CdHgTeSe (space group R3m), holes | r2SCAN with spin–orbit coupling (remark: The undoped crystal's own electrons and holes change the coefficient by 10 μV/K or more up to 10¹⁹ per cm³ at 300 K, up to 10¹⁹ at 600 K and up to 10²⁰ at 900 K, and the second set's often at heavier doping and lower temperature too. Those values, of which some even have their sign reversed, hang on the overlap, and on giving electrons and holes the same relaxation time. r2SCAN can close a real gap. HSE06 gives these bands a gap of 0.10 eV) | Seebeck coefficient at 900 K and a carrier concentration of 1e+18 cm⁻³: -35 μV K⁻¹ | Seebeck coefficient at 900 K and a carrier concentration of 1e+19 cm⁻³: 15 μV K⁻¹ | Seebeck coefficient at 900 K and a carrier concentration of 1e+20 cm⁻³: 152 μV K⁻¹ | Seebeck coefficient at 900 K and a carrier concentration of 1e+21 cm⁻³: 73 μV K⁻¹
PdLa2CaO6 (space group P2_1/c), holes | HSE06 with spin–orbit coupling | Seebeck coefficient at 900 K and a carrier concentration of 1e+18 cm⁻³: 829 μV K⁻¹ | Seebeck coefficient at 900 K and a carrier concentration of 1e+19 cm⁻³: 631 μV K⁻¹ | Seebeck coefficient at 900 K and a carrier concentration of 1e+20 cm⁻³: 433 μV K⁻¹ | Seebeck coefficient at 900 K and a carrier concentration of 1e+21 cm⁻³: 235 μV K⁻¹